Simulation summary

## L12 AgCu3 [Pm-3m]
LAK results
formation energy: 0.11 eV/atom

## PdBa2Ge2 [C2/m, #12]
DFT-r2SCAN results
formation energy: -0.70 eV/atom

## Pt2PdMg3La3 [P-62m, #189]
DFT-r2SCAN results
formation energy: -0.86 eV/atom

## Dy4O7BCl [P21/c, #14]
DFT-r2SCAN results
formation energy: -3.63 eV/atom

## GaVO2 [R-3m, #166]
r2SCAN+D3(BJ) results
remark: doubtful: the cells may be in different spin or electronic states, so their differences needn't come from the stated change
formation energy: -1.89 eV/atom

## Cd2Hg2S3Te [Cm, #8]
SevenNet-l3i5 (machine-learned potential) results
formation energy: -0.34 eV/atom

## InMg2Y8 [C2/m, #12]
DFT-r2SCAN results
formation energy: -0.14 eV/atom

## Sr2Pb2Ti3O10 [Imm2]
DFT-r2SCAN results
formation energy: -2.90 eV/atom

## Co3Ti4Y2N3 [C2/c, #15]
DFT-r2SCAN results
formation energy: -1.04 eV/atom

## sodalite-type WAl6Ca4O16 [I-43m, #217]
HSE06, corrected for spin-orbit coupling results
formation energy: -3.03 eV/atom

## RhRbCs2Cl6 [Fm-3m, #225]
r2SCAN+rVV10 results
formation energy: -1.81 eV/atom

## CdKCl2Br [P4/mmm, #123]
DFT-r2SCAN results
formation energy: -1.61 eV/atom

## Sn2Pd2MgLi2 [R-3m, #166]
DFT-r2SCAN results
formation energy: -0.60 eV/atom

## Zr2Ba3S7 [P42/mnm, #136]
BLYP results
formation energy: -1.99 eV/atom

## Al2Pd4Mg3 [P-3m1, #164]
optB86b-vdW results
remark: doubtful: it includes the strain energy of another functional's geometry
formation energy: -0.72 eV/atom

## Al [R-3m]
DFT-r2SCAN results
formation energy: 0.02 eV/atom